When BaSiZn [P63/mmc, no. 194] is calculated with r²SCAN, the λ_ep is 0.22, the partial λ of the lowest three phonon branches relative to λ_tot is 19 %, the superconducting transition temperature is 0.00 K, the anisotropic T_c is 0.00 K, the electronic heat capacity coefficient renormalised by electron-phonon coupling is 1.8 mJ/(K² mol of formula units) and the spin-summed density of states at the Fermi energy is 0.21 per eV per atom.

When AsBiHf4P2 [P-6m2, no. 187] is calculated with r²SCAN, the λ_ep is 0.19, the partial λ of the lowest three phonon branches relative to λ_tot is 17 %, the superconducting transition temperature is 0.00 K, the anisotropic T_c is 0.00 K, the electronic heat capacity coefficient renormalised by electron-phonon coupling is 5.0 mJ/(K² mol of formula units) and the spin-summed density of states at the Fermi energy is 0.22 per eV per atom.